Computed values

alpha-K2ZnBr4, free carriers (electrons) | r2SCAN + spin-orbit coupling | Seebeck coefficient α for a doping density of 1e+18/cm³ at 600 K: -466 μV/K | Seebeck coefficient α for a doping density of 1e+19/cm³ at 600 K: -272 μV/K | Seebeck coefficient α for a doping density of 1e+20/cm³ at 600 K: -106 μV/K